First-principles data

Q: What does GGA-PBE give for PbSnSe2 (space group R-3m)?
A: The conventional cell volume (hexagonal axes) is 347.4 Å³ and the number of atoms in the cell is 12.

Q: What does PET-OMat-S (machine-learned potential) give for HfNi₂As₂ (space group I4/mmm)?
A: The cell volume V (Z = 2) is 148.8 Å³.

Q: What does rev-vdW-DF2 give for SrPb2Si2 (space group P-3m1)?
A: The unit-cell volume (5 atoms) is 143.9 Å³.

Q: What does r2SCAN+D4 give for Pt₅Te₆ (space group R3̄m)?
A: The cell volume (hexagonal axes, Z = 3) is 777.8 Å³ and the volume per atom is 23.57 Å³.